First-principles data

formula; space group; method; result
Li2ReO3; R-3c; r2SCAN; cell volume (hexagonal axes, 36 atoms) 315.7 Å³
α-BiB3O6; -; rev-vdW-DF2; "cell volume 225.4 Å³; number of atoms in the cell 20; volume per atom 11.27 Å³"
FeNi; P-6m2; EAM (force field); cell volume (Z = 1) 22.61 Å³
SrCuBiF; P4/nmm; PET-MAD-S 1.6 (machine-learned potential); "cell volume 174.2 Å³; number of atoms in the cell 8"
Rb2TlCo2F7 (rubidium thallium cobalt fluoride); #44; r²SCAN+U; "cell volume (Z = 2) 376.3 Å³; volume per atom 15.68 Å³"
Ca4IrGe (calcium iridium germanide); #15; r2SCAN; cell volume (Z = 4) 671.5 Å³
Mg-Zn-Sn compound Mg3ZnSn2; #72; r2SCAN; "cell volume 544.3 Å³; number of formula units Z 4"
SrBi2O6; P-31m; LDA; "cell volume 138.8 Å³; number of formula units Z 1; volume per atom 15.43 Å³"
K3La2TbSe6 (potassium lanthanum terbium selenide); #12; r²SCAN+rVV10; "cell volume 738.2 Å³; number of formula units Z 2"
Mg-Mn-Rh compound MgMnRh2; #166; PBEsol; cell volume (hexagonal axes, Z = 3) 165.1 Å³
AsSBr; #11; r²SCAN+D4; "cell volume 153.9 Å³; number of formula units Z 2"
SnMoS3Se; #156; PBE+D3(BJ); "cell volume 241.7 Å³; number of formula units Z 2"